Simulation summary

[r2SCAN+rVV10] Mn₃RhTe₈ (R3̄m): Fermi-level DOS projected onto Mn 3d orbitals (per eV per Mn atom) = 0.20, Fermi-level DOS projected onto Rh 4d orbitals (per eV per Rh atom) = 0.27, Fermi-level DOS projected onto Te 5s orbitals (per eV per Te atom) = 0.006, Fermi-level DOS projected onto Te 5p orbitals (per eV per Te atom) = 0.44
[r2SCAN+rVV10] Ca₃LaTe₄ (Cmmm): Fermi-level DOS projected onto Ca 3d orbitals (per eV per Ca atom) = 0.26, Fermi-level DOS projected onto La 5d orbitals (per eV per La atom) = 1.11, Fermi-level DOS projected onto La 4f orbitals (per eV per La atom) = 0.14, Fermi-level DOS projected onto Te 5s orbitals (per eV per Te atom) = 0.002, Fermi-level DOS projected onto Te 5p orbitals (per eV per Te atom) = 0.037
[r2SCAN] Ni₅P₂ (P6₃cm): Fermi-level DOS projected onto Ni 3d orbitals (per eV per Ni atom) = 0.39, Fermi-level DOS projected onto P 3p orbitals (per eV per P atom) = 0.22
[r2SCAN] Cs₆Au₂O (P2₁/c): Fermi-level DOS projected onto Au 5d orbitals (per eV per Au atom) = 0.005, Fermi-level DOS projected onto O 2p orbitals (per eV per O atom) = 0.12